compound, space group, theory, result
BaZnGa3, I-4m2, optB86b-vdW, conventional cell volume (10 atoms) 219.9 Å³; volume per atom 21.99 Å³
Co₃Ni₂AgIn₂ intermetallic, No. 160, hybrid DFT (HSE06), unit cell volume (hexagonal axes) 360.9 Å³; number of formula units Z 3
PtMo₃SSe₄Te₃, No. 6, rev-vdW-DF2, volume of the unit cell 270.5 Å³; number of formula units Z 1; volume per atom 22.54 Å³
Zr2Ru3Ni, R-3m, BEEF-vdW, volume of the conventional unit cell (hexagonal axes) 289.6 Å³; number of atoms in the cell 18